{"compound": "ditungsten nitride (W2N)", "space_group": "Pmmn, #59", "method": "DFT-r2SCAN", "average volume per atom [Å³/atom]": 12.1}
{"compound": "Zr3Ti3Ge2As", "space_group": "P-62m", "method": "DFT-r2SCAN", "wavenumber of the lowest-lying optical phonon at the Brillouin zone centre (negative if imaginary) [1/cm]": 138.8}
{"compound": "barium tetragermanate (BaGe4O9)", "space_group": "P321, #150", "system": "native Ge interstitial", "method": "r2SCAN with HSE06 band edges", "remark": "further charges may be stable; The perfect crystal gains by a distortion that a defect or a carrier set off in another calculation, so it is probably unstable at 0 K, and these numbers are for the undistorted form", "0–0 transition energy for electron capture starting from charge state +4 [eV]": 2.66, "Franck-Condon shift dFC for capture of an electron by a center of charge +4 [eV]": 1.46, "mean phonon energy ħω for electron capture at q = +4 [meV]": 25, "lower limit of the Huang-Rhys parameter for electron capture at q = +4": 58.3, "classical activation energy for non-radiative electron capture by a centre of charge +4 [eV]": 0.24, "luminescence band maximum for radiative capture of an electron by the defect with charge +4 [eV]": 1.19}
{"compound": "RuPt2Al4", "space_group": "R-3m, #166", "method": "DFT-r2SCAN", "mean Bader effective charge QB of Ru [e]": -1.65, "mean Bader effective charge QB of Pt [e]": -3.35, "mean Bader effective charge QB of Al [e]": 2.09}
{"compound": "Ba3Au2Al3", "space_group": "Cmcm, #63", "method": "DFT-r2SCAN", "reflectivity at 450 nm [%]": 48, "reflectivity at 550 nm [%]": 43, "reflectivity at 633 nm [%]": 44, "reflectivity at 650 nm [%]": 45}
{"compound": "RbNa2B6O10Br", "space_group": "Pnma, #62", "method": "r2SCAN+SOC", "r2SCAN band gap with spin-orbit coupling [eV]": 5.56}
{"compound": "Sc4AgInAl2", "space_group": "R-3m, #166", "method": "DFT-r2SCAN", "ΔHf [eV per atom]": -0.42}
{"compound": "NaCrSe2", "space_group": "P-3m1, #164", "method": "PET-OMat-S (machine-learned potential)", "ΔHf [eV per atom]": -0.81}
{"compound": "MoP2(111) deposited on cubic HfO2(110)", "method": "r2SCAN+rVV10 with HSE06 band edges", "remark": "this method failed a lab check: a barrier's change between two metals on one substrate", "barrier height ΦBn [eV]": 2.00, "barrier height ΦBp [eV]": 3.43}
{"compound": "VAgGa", "space_group": "P4/nmm, #129", "method": "DFT-PBEsol", "wavenumber of the lowest-lying optical phonon at the Brillouin zone centre (negative if imaginary) [1/cm]": 87.80, "ab-plane electron-phonon resistivity at room temperature [uOhm cm]": 11.96, "ρc (phonon-limited, 300 K) [uOhm cm]": 154.9, "electron-phonon interaction constant lambda": 0.305, "electron mean free path at room temperature [nm]": 8.674}
{"compound": "Be2Zn2STe3", "space_group": "Pmm2", "system": "at 0.5 GPa", "method": "DFT-PBEsol", "calculated VBM–CBM gap [eV]": 1.47}
{"compound": "sanmartinite (zinc tungsten oxide)", "method": "DFT-HSE06", "calculated smallest direct gap [eV]": 4.56, "volumetric mass density [g/cc]": 7.85, "E_hull (compound itself excluded from the hull) [meV/atom]": 15, "measured": "density 7.87 g/cm³"}
{"compound": "Pm-3m BaMoO3(111) on R-3m Bi2Se3(0001)", "method": "r2SCAN+rVV10", "remark": "this method failed a lab check: work of separation", "interface separation energy [J/m²]": 2.06}
{"compound": "Pb3GeSi6", "space_group": "R3m", "method": "rev-vdW-DF2", "ΔHf [eV per atom]": 0.37}
{"compound": "MgNbRuAl", "space_group": "F-43m, #216", "method": "DFT-PBEsol", "electron effective mass [mₑ]": 0.28}
{"compound": "Mn3Ta2O8", "space_group": "I4_1/a, #88", "method": "r2SCAN+U", "logarithmic volume derivative of the magnetic moment": 0.08, "incompressibility K [GPa]": 136}